Calculated properties

Within a learned potential, harmonic, on a structure that the potential relaxed and DFT didn't, Sb₃SeZr₅ [P6₃/mcm, no. 193] is found to have a ratio of the lowest phonon gap's upper edge to its lower (1 if there is no gap) by a learned potential of 1, a zero-point energy by a learned potential of 28.1 meV per atom and a vibrational entropy at 298 K by a learned potential of 317.7 J/(mol K).
Li2SiN2 [I-42d] was studied in a learned potential, harmonic, on a structure that the potential relaxed and DFT didn't, where its ratio of the lowest phonon gap's upper edge to its lower (1 if there is no gap) by a learned potential equals 1.07, its zero-point energy by a learned potential equals 95.9 meV per atom and its vibrational entropy at 298 K by a learned potential equals 54.5 J/(mol K).
Within a learned potential, harmonic, on a structure that the potential relaxed and DFT didn't, Rb₃AgPdO₄ (rubidium silver palladium oxide) [Cmcm, no. 63] is found to have a ratio of the lowest phonon gap's upper edge to its lower (1 if there is no gap) by a learned potential of 1.06, a zero-point energy by a learned potential of 46.9 meV per atom and a vibrational entropy at 298 K by a learned potential of 270.0 J/(mol K).
Within a learned potential, harmonic, on a structure that the potential relaxed and DFT didn't, AsBr₂GaH₂ [C222₁, no. 20] is found to have a ratio of the lowest phonon gap's upper edge to its lower (1 if there is no gap) by a learned potential of 1.59, a zero-point energy by a learned potential of 87.6 meV per atom and a vibrational entropy at 298 K by a learned potential of 201.6 J/(mol K).